With PBEsol+DMFT, we obtain for CoCuLuAsP (C222₁, orthorhombic) a Sommerfeld coefficient γ of 4.470 mJ/(mol K²). Calculations on TiWPtAl3 (Amm2) (-3% uniaxial strain along [010], other dimensions held) with PBEsol+DMFT yield a Sommerfeld coefficient γ of 3.474 mJ/(mol K²). With PBEsol+DMFT, we obtain for Mo2C (P-31m) a Sommerfeld coefficient γ of 5.328 mJ/(mol K²). In the lab, MoC0.5 (α-Mo2C, orthorhombic, Pbcn) shows a Sommerfeld coefficient of 3.41 mJ/(mol K²) (carbon ordered, low-temperature heat capacity). With PBEsol+DMFT, we obtain for Ni₅Ir (C2/m, monoclinic) (uniaxial strain ε = +1.6% along [001]) a Sommerfeld coefficient γ of 44.772 mJ/(mol K²). With PBEsol+DMFT, we obtain for Ti3TaTl2C2 (P3m1) (at 4.5 GPa) a Sommerfeld coefficient γ of 7.312 mJ/(mol K²). With PBEsol+DMFT, we obtain for V₂PSe₂ (R-3m, rhombohedral) (lattice fixed to that of Ti₂PSe₂) a Sommerfeld coefficient γ of 19.745 mJ/(mol K²). Calculations on a (1 0 1) slab of Ir₄FeRu₄ (I4/mmm, tetragonal) (10.2 Å thick layer) with PBEsol+DMFT yield a Sommerfeld coefficient γ of 71.559 mJ/(mol K²). Calculations on Ag₅Pt₂Ni (Cmmm, orthorhombic) with PBEsol+DMFT yield a Sommerfeld coefficient γ of 12.568 mJ/(mol K²). With PBEsol+DMFT, we obtain for Mo₂VN₃ (R32, rhombohedral) a Sommerfeld coefficient γ of 9.492 mJ/(mol K²). With PBEsol+DMFT, we obtain for alpha-Ti (P63/mmc) (-2.4% biaxial strain in the (10-10) plane) a Sommerfeld coefficient γ of 3.239 mJ/(mol K²). As measured, unstrained Ti (P63/mmc) has a Sommerfeld coefficient of 3.35 mJ/(mol K²) (normal state, low-temperature heat capacity). With PBEsol+DMFT, we obtain for Ti₂Hf₂O (P-3m1, trigonal) a Sommerfeld coefficient γ of 12.945 mJ/(mol K²). With PBEsol+DMFT, we obtain for Ir₇Co (Fm-3m, cubic) a Sommerfeld coefficient γ of 35.672 mJ/(mol K²). Calculations on Co₃FeCa₂Si₂P₂ (C2, monoclinic) with PBEsol+DMFT yield a Sommerfeld coefficient γ of 17.86 mJ/(mol K²). With PBEsol+DMFT, we obtain for Ba2RuAu (R3m) a Sommerfeld coefficient γ of 8.144 mJ/(mol K²). Calculations on BaNi2As2 (I4/mmm) (on the lattice of BaRu2As2) with PBEsol+DMFT yield a Sommerfeld coefficient γ of 10.480 mJ/(mol K²). With PBEsol+DMFT, we obtain for a (0 0 1) slab of Au₃Ni₄ (I4/mmm, tetragonal) (12.1 Å thick layer) a Sommerfeld coefficient γ of 113.26 mJ/(mol K²). Calculations on Mn3FeIr12 (Im-3m) with PBEsol+DMFT yield a Sommerfeld coefficient γ of 77.57 mJ/(mol K²). Calculations on D019 GaFe₃ (uniaxial strain ε = +1.6% along [0001]) with PBEsol+DMFT yield a Sommerfeld coefficient γ of 84.20 mJ/(mol K²). Calculations on InAu₂Ti (P4/mmm, tetragonal) with PBEsol+DMFT yield a Sommerfeld coefficient γ of 13.896 mJ/(mol K²). With PBEsol+DMFT, we obtain for Mn₂TaP₂ (I4/mmm, tetragonal) (lattice fixed to that of ZrMn₂P₂) a Sommerfeld coefficient γ of 15.460 mJ/(mol K²). Calculations on CoCuInSb (P2/m) (+1.6% uniaxial strain along [010]) with PBEsol+DMFT yield a Sommerfeld coefficient γ of 6.292 mJ/(mol K²). Calculations on PtIrNi₆ (P4/mmm, tetragonal) (lattice fixed to that of Rh₆IrPt) with PBEsol+DMFT yield a Sommerfeld coefficient γ of 99.44 mJ/(mol K²). With PBEsol+DMFT, we obtain for AgTiZr (P4/nmm, tetragonal) a Sommerfeld coefficient γ of 6.282 mJ/(mol K²). With PBEsol+DMFT, we obtain for MoTa₅ (P4/mmm, tetragonal) a Sommerfeld coefficient γ of 17.064 mJ/(mol K²).